Calculations on rock-salt indium mononitride [Fm$\bar{3}$m] with GGA-PBEsol yield a polycrystalline Young's modulus (Hill) of 263.0 GPa.